Formula, Space group, Theory, Result
cubic VTc, Fd3̄m, r2SCAN meta-GGA, maximum local magnetic moment 0.91 μB; spontaneous magnetization 0.00 T; magnitude of the spin polarisation of the Fermi-level density of states 0.0 %; energy gain of the FM state over the most stable alternative spin configuration -16 meV per magnetic atom
orthorhombic Ba₂Co₂O₅, Ima2, r²SCAN+U, maximum local magnetic moment 2.50 μB; spontaneous magnetization 0.09 T; magnitude of the spin polarisation of the Fermi-level density of states 58 %; energy gain of the FM state over the most stable alternative spin configuration -18 meV per magnetic atom
cubic GdMgIr₄, F4̄3m, r2SCAN meta-GGA, maximum local magnetic moment 7.07 μB; spontaneous magnetization 0.76 T; magnitude of the spin polarisation of the Fermi-level density of states 33 %; energy gain of the FM state over the most stable alternative spin configuration 10 meV per magnetic atom
LaFeIrO6, P21/m, r²SCAN+U, maximum local magnetic moment 3.71 μB; spontaneous magnetization 0.00 T; energy gain of the FM state over the most stable alternative spin configuration -10 meV per magnetic atom
Hf2FeOs, Fm-3m, r2SCAN meta-GGA, maximum local magnetic moment 1.12 μB; spontaneous magnetization 0.00 T; magnitude of the spin polarisation of the Fermi-level density of states 0.0 %; energy gain of the FM state over the most stable alternative spin configuration -35 meV per magnetic atom
KPdF3, Pm-3m, r2SCAN meta-GGA, maximum local magnetic moment 1.21 μB; spontaneous magnetization 0.00 T; energy gain of the FM state over the most stable alternative spin configuration -370 meV per magnetic atom
RbCrCl3, P4/mbm, r²SCAN+U, maximum local magnetic moment 3.48 μB; spontaneous magnetization 0.37 T; energy gain of the FM state over the most stable alternative spin configuration 5.9 meV per magnetic atom
MgMnCl4, P21212, r²SCAN+U, maximum local magnetic moment 4.49 μB; spontaneous magnetization 0.00 T; energy gain of the FM state over the most stable alternative spin configuration -15 meV per magnetic atom